With r2SCAN, we obtain for monoclinic YScNb<sub>3</sub>C<sub>4</sub> [Cm, no. 8] (under biaxial strain of -1.2% in the (001) plane) a longest distance from Sc to its first shell of neighbours of 2.460 Å and a strain normal to the (001) plane of 0.681 %.